crystal	space group	system	method	remark	result
Cu<sub>5</sub>Sn	Cmmm, #65	-	r2SCAN meta-GGA	-	lattice parameter a 3.831 Å; b lattice parameter 10.85 Å; c lattice constant 3.804 Å; ρ<sub>calc</sub> 9.164 g/cm³; mean distance to the closest neighbouring atom 2.567 Å; d<sub>min</sub>(Sn–first shell) 2.681 Å
EuHCl	P4/nmm, #129	-0.5% uniaxial deformation along [110]	PBEsol+U	-	magnetic moment per atom 2.33 μ_B/atom
Li<sub>2</sub>HgSiTe<sub>4</sub>	I-42m, #121	-	DD-r2SCANH with spin-orbit coupling	-	minimum direct energy gap less the fundamental gap with the dielectric-dependent hybrid DD-r²SCANH 0.00 eV
BrF<sub>5</sub>	Cmc2<sub>1</sub>, #36	pressure: 1.5 GPa	r2SCAN+D3(BJ)	-	wavenumber of the lowest-lying optical phonon at the Brillouin zone centre (negative if imaginary) -44.42 cm⁻¹
ZrVPt<sub>6</sub>	P4/mmm, #123	-	r2SCAN meta-GGA	-	log-log slope of magnetic moment versus volume 1.07; B 243 GPa
C<sub>15</sub>H<sub>9</sub>ClO	P2<sub>1</sub>, #4	-	r2SCAN+rVV10	-	electron effective mass m* 6.10 m_0
CaRh<sub>2</sub>Al<sub>2</sub>	P4/nmm, #129	-	r2SCAN meta-GGA	-	number of 4d electrons per rhodium atom in filled states 8.7; occupied Rh 4d band center relative to the Fermi level -2.52 eV; number of 3p electrons per aluminum atom in filled states 2.1; occupied Al 3p band center relative to the Fermi level -3.00 eV
Nb2Fe3Ga	P63/mmc	-	r2SCAN meta-GGA	-	cell volume per atom 13.9 Å3/atom
GaTi4S8	F-43m	-	HSE06 hybrid DFT	-	electron effective mass m* 0.75 m_0
TlCaPuBr<sub>6</sub>	P-31c, #163	-	r2SCAN+rVV10 shifted to the HSE06 gap	-	RI at 589 nm (polarization ⊥ c) 1.81; index of refraction for c-polarized light (589 nm) 1.79
NdNiSb2	P4/nmm	-	r2SCAN meta-GGA	-	R at λ = 450 nm 50 %; R at λ = 550 nm 42 %; R at λ = 633 nm 48 %; R at λ = 650 nm 49 %
RbK2Mg2F7	I4/mmm	-	r2SCAN meta-GGA	-	cell volume per atom 14.2 Å3/atom
CsTb2Ag3Se5	Cmcm	-	r2SCAN+rVV10	-	electron effective mass m<sub>n</sub>* (density of states) 0.23 m_0; effective density of states in the conduction band at 300 K 2.8e+18 cm^-3; energy of the next conduction band above the lowest one 0.39 eV; hole eff. mass 0.53 m_0; hole DOS effective mass 0.69 m_0; hole effective density of states (Nv) at 300 K 1.4e+19 cm^-3
Cmcm BaPd(010) on I-42d CuAlS2(101)	-	-	r2SCAN+rVV10	this method failed a lab check: work of separation	interface separation energy 1.09 J/m^2
amorphous Ge<sub>44</sub>S<sub>56</sub>	-	-	r2SCAN+rVV10	a learned potential made the glass	density d 3.31 g/cm³
Ba<sub>2</sub>SrBi<sub>2</sub>	Ibam, #72	-	r2SCAN+rVV10	-	elastic tensor component C<sub>11</sub> 39.7 GPa; elastic tensor component C<sub>12</sub> 24.5 GPa; elastic tensor component C<sub>13</sub> 14.4 GPa; elastic tensor component C<sub>22</sub> 51.6 GPa; elastic tensor component C<sub>23</sub> 11.3 GPa; elastic tensor component C<sub>33</sub> 39.9 GPa